Simulation summary

Crystal, Space group, Functional, net magnetization [μB per atom]
NiRhPdGa, "F-43m, #216", r²SCAN, 0.27
HgCoPu2O8, "Cmmm, #65", r²SCAN+U, 0.00
Ba2CuTi2F14, "C2/c, #15", r²SCAN+U, 0.05
Fe2HfSb, "P63/mmc, #194", r²SCAN, 0.00